Computed values

formula  space group  functional  C$_{abs}$/V of a small sphere in water (400–700 nm) [μm²/μm³]  C$_{abs}$/V of a small sphere in water (700–1350 nm) [μm²/μm³]
V$_5$WMo$_6$  Immm, orthorhombic  DFT-r2SCAN  10  4.0
Pt$_2$ZrIn  P6$_3$/mmc, hexagonal  DFT-r2SCAN  10  7.7
Sc$_2$ZrAlO  P4/mmm, tetragonal  DFT-r2SCAN  15  5.6
Y3Ag3Ge2Si  P-62m  DFT-r2SCAN  11  3.9